r2SCAN+rVV10 predicts that K2SrMgSb2 (space group Pmc21) has a r2SCAN phonon thermal conductivity in the a direction at 300 K from Boltzmann transport theory of 1.64 W/(m K), a BTE-calculated b-direction phonon thermal conductivity κph at 300 K in r2SCAN of 0.87 W/(m K), a c-axis lattice thermal conductivity at 300 K from the Boltzmann transport equation with r2SCAN of 1.37 W/(m K), a κ-weighted median phonon MFP (r2SCAN, BTE, 300 K) of 19.3 nm, an average lattice thermal conductivity κL at 300 K without isotope scattering (Boltzmann transport equation, r2SCAN) of 1.31 W/(m K) and a Γ_4ph/Γ_total of heat-carrying phonons at 300 K (r2SCAN, BTE) of 8.7 %.

r²SCAN predicts that Ba2Ni3Ga5 (space group No. 72) has a plasma energy of 2.87 eV, a Fermi-surface rms average of vF of 3.41 ×10⁵ m/s, a product of electrical resistivity ρ and carrier mean free path λ of 22.3 ×10⁻¹⁶ Ω m², a lowest Drude plasma frequency of 2.02 eV, a maximum plasma frequency of 3.56 eV and an electrical resistivity times electron mean free path (ρ·λ) for transport along the best axis of 14.6 ×10⁻¹⁶ Ω m².

PBEsol gives RhPt2Al4 (space group No. 166) a lowest Γ-point phonon frequency excluding acoustic modes (imaginary reported as negative) of 88.96 cm⁻¹, a 300 K lattice-scattering resistivity in the basal plane of 3.858 uOhm cm, a phonon-limited resistivity along the c axis at 300 K of 8.357 uOhm cm, a total EPC strength λ of 0.102 and an electron mean free path λ (300 K) of 49.41 nm.

r2SCAN+U+rVV10 predicts that FeCl2 (space group No. 12) has an intralayer electron effective mass of 1.5 m_0, a DOS effective mass md* of the conduction band of 3.8 m_0, an effective density of states in the conduction band at 300 K of 1.9e+20 cm^-3, a separation between the lowest conduction band and the next one of the same spin of 0.93 eV, a hole effective mass of 6.9 m_0 and an in-plane hole mass of 4.7 m_0.

r2SCAN+rVV10 predicts that the (0001) surface of MgGaOSCl (space group No. 164) (remark: about 2.1 eV less on a face of like energy) has a surface semi-local DFT ionization potential (IP) of 8.50 eV and a surface χ (semilocal DFT) of 5.14 eV.

r²SCAN predicts that Ag3SCl2 (space group No. 71) has a mean density of states in a window of roughly ±0.2 eV centred on EF of 0.364 states/eV per atom.

r2SCAN + SOC predicts that free holes in Cs2Li14Pb3O14 (space group No. 71) has a thermoelectric power at 600 K and a carrier density of 1e+18 cm⁻³ of 803 μV/K, a thermoelectric power at 600 K and a carrier density of 1e+19 cm⁻³ of 605 μV/K, a thermoelectric power at 600 K and a carrier density of 1e+20 cm⁻³ of 407 μV/K and a thermoelectric power at 600 K and a carrier density of 1e+21 cm⁻³ of 217 μV/K.

r2SCAN+rVV10 predicts that K6InS4Cl (space group No. 186) has an average Bader volume of K of 22.0 Å^3, an average Bader volume of In of 18.1 Å^3, an average Bader volume of S of 39.3 Å^3 and an average Bader volume of Cl of 32.2 Å^3.

PBEsol predicts that Mg2YPd3 (space group No. 123) has a ρλ figure of merit for c-axis transport of 8.901 10⁻¹⁶ Ω m².

r²SCAN predicts that SrB2Se4 (space group No. 14) has a ⟨q_Bader⟩(Sr) of 1.56 e, a ⟨q_Bader⟩(B) of 0.86 e and a ⟨q_Bader⟩(Se) of -0.82 e.

r²SCAN gives ThFeAl (space group No. 74) a crystallographic density Dx of 8.93 g/cm³, an E_hull (compound itself excluded from the hull) of 61 meV atom⁻¹, an energy of cohesion of 4.93 eV per atom and a DOS at the Fermi level of 0.64 per eV per atom.

HSE06 + SOC gives free holes in K3PdH5 (space group No. 127) a thermoelectric power at 900 K and a carrier density of 1e+18 cm⁻³ of 738 μV/K, a thermoelectric power at 900 K and a carrier density of 1e+19 cm⁻³ of 539 μV/K, a thermoelectric power at 900 K and a carrier density of 1e+20 cm⁻³ of 343 μV/K and a thermoelectric power at 900 K and a carrier density of 1e+21 cm⁻³ of 159 μV/K.